When monoclinic HgCdGa₃As₃Se₂ (space group Cc) is calculated with DFT (r2SCAN), the formation enthalpy is -0.46 eV atom⁻¹.